Calculated properties

formula & symmetry & system & method & remark & result & observed \\
\hline
Pt2Cu2Ge & R-3m & - & r2SCAN & - & formation energy -0.25 eV per atom & - \\
AgK$_{3}$ & Fm$\bar{3}$m, cubic & - & r2SCAN & - & shear modulus 1.6 GPa; Young's modulus 4.5 GPa; Poisson ratio 0.39; density 2.10 g/cm³; hydrostatic bulk modulus 6.9 GPa; universal anisotropy index 1.1 & - \\
VTa$_{2}$Ba$_{3}$O$_{9}$ & P$\bar{3}$m1, trigonal & - & r²SCAN+U & - & rms displacement along one axis at 298 K (Ba) 0.075 Å; rms displacement along one axis at 298 K (Ta) 0.052 Å; rms displacement along one axis at 298 K (V) 0.057 Å; rms displacement along one axis at 298 K (O) 0.079 Å & - \\
In4AsP3 & P-43m & holes & HSE06 with spin–orbit coupling & - & highest power factor over relaxation time (with a coefficient of at least 100 microvolt per K, 300 K) 8.8 ×10¹⁰ W/(m K² s); highest power factor over relaxation time (with a coefficient of at least 100 microvolt per K, 600 K) 35 ×10¹⁰ W/(m K² s) & - \\
SrBPO$_{5}$ & P3$_{1}$, trigonal & - & HSE06 & - & theoretical band gap 7.52 eV & - \\
PdAg2S & Cmcm & - & HSE06 with spin–orbit coupling & - & undoped conductivity over relaxation time (a, 300 K) 26 ×10¹⁸ per Ω m s; undoped conductivity over relaxation time (a, 600 K) 25 ×10¹⁸ per Ω m s; undoped conductivity over relaxation time (a, 900 K) 25 ×10¹⁸ per Ω m s; undoped conductivity over relaxation time (b, 300 K) 50 ×10¹⁸ per Ω m s; undoped conductivity over relaxation time (b, 600 K) 52 ×10¹⁸ per Ω m s; undoped conductivity over relaxation time (b, 900 K) 56 ×10¹⁸ per Ω m s & - \\
K3TiS3 & C2/m & - & r²SCAN+rVV10 & - & nearest neighbours (Ti–S) 2.30 Å; nearest neighbours (K–S) 2.99 Å & - \\
HfSiO4 & I41/amd & F on O's site next to a vacancy of Si & HSE06 & the host may rearrange around F_O–v_Si(0); F_O–v_Si can rearrange into a lower defect & metastable transition level above valence band (0/-1) 3.06 eV; metastable transition level below conduction band (0/-1) 4.18 eV & - \\
Cu$_{3}$Ba$_{2}$S$_{5}$ & Cmmm, orthorhombic & - & r2SCAN & - & lowest optical phonon at the zone centre (negative if imaginary) 33.23 cm⁻¹ & - \\
ScPo & R$\bar{3}$m, rhombohedral & - & r2SCAN & - & root-mean-square Fermi velocity 3.38 10⁵ m/s; plasma frequency along a 2.59 eV; plasma frequency along b 2.59 eV; plasma frequency along c 3.68 eV & - \\
VIn$_{2}$NaF$_{6}$ & R$\bar{3}$m, rhombohedral & - & r²SCAN+U & - & magnetisation 0.15 T & - \\
CuRb$_{2}$F$_{4}$ & Cmce, orthorhombic & - & r²SCAN with spin–orbit coupling & - & spin magnetisation 0.10 T & - \\
ilmenite-type ZnSiO$_{3}$ & R$\bar{3}$, rhombohedral & -1.5% uniaxial strain along [1-100] & r²SCANh & - & theoretical smallest direct gap 5.909 eV & - \\
EuHBr & P4/nmm, tetragonal & - & r2SCAN & - & isochoric specific heat at 298 K 0.240 J/(g K) & - \\
CuNi$_{2}$Ta & I$\bar{4}$m2, tetragonal & - & LDA & - & volume 12.0 Å³ per atom & - \\
ScGe3As5 & P3m1 & - & r²SCAN+rVV10 & - & density 5.21 g/cm³; energy above competing phases 39 meV/atom; cohesive energy 3.89 eV/atom; states at Fermi level 0.09 per eV per atom & - \\
HgAg$_{6}$F$_{12}$ & R$\bar{3}$, rhombohedral & - & r2SCAN & - & volume 15.1 Å³ per atom & - \\
Al$_{2}$Ca$_{3}$Si$_{2}$ & C2/m, monoclinic & - & LDA & - & density of states within about 0.4 eV of the Fermi level 0.339 states/eV per atom & - \\
Al$_{2}$GaP$_{3}$ & Cc, monoclinic & P self-interstitial (P$_{\mathrm{i}}$), in the growth that favours it most & r²SCAN with HSE06 band edges & - & formation energy with Fermi level at valence band top (charge +3) 2.60 eV; formation energy with Fermi level at valence band top (charge +2) 2.61 eV; formation energy with Fermi level at valence band top (charge +1) 2.45 eV; formation energy with Fermi level at valence band top (charge 0) 3.63 eV; formation energy with Fermi level at valence band top (charge -1) 4.90 eV & - \\
MoOCl2 & Cm & - & r²SCAN+U+rVV10 & - & formation energy -1.38 eV per atom & MoOCl2 (C2/m): formation enthalpy = -126 kcal/mol (298 K) \\
Hg$_{2}$CuSrF$_{8}$ & P$\bar{1}$, triclinic & - & r2SCAN & - & electron mass (at 22° from [1−10]) 0.49 m_e; electron mass (at 8° from [111]) 0.76 m_e; electron mass (at 5° from [11−1]) 0.99 m_e & - \\
RhCoBaGe$_{2}$ & I$\bar{4}$m2, tetragonal & - & r2SCAN & - & resistivity times mean free path along worst axis 37.7 ×10⁻¹⁶ Ω m² & - \\
Zn$_{3}$Rb$_{2}$O$_{4}$ & C2/c, monoclinic & - & r2SCAN & - & electron mass (at 10° from [101]) 0.30 m_e; electron mass (across that direction) 0.32 m_e & - \\
AuPdZr$_{4}$ & P4/mmm, tetragonal & neutral Au on the Zr site (AuZr) (14-fold site), 24-atom cell & HISS & - & density of states within about 0.4 eV of the Fermi level 0.614 states/eV per atom & - \\